Calculated properties

| compound | space group | case | method | remark | (100) out-of-plane strain [%] |
|---|---|---|---|---|---|
| tetragonal RbN₃ | #123 | (100)-plane biaxial strain: +3% | r²SCAN | doubtful | -1.553 |